DFT results

Crystal & Space group & Method & r2SCAN gap without SOC [eV] \\
\hline
O6 Rh2 Te1 & P4_2/mnm & r2SCAN & 0.08 \\
HgAlBr4 & P-1 & r2SCAN & 2.71 \\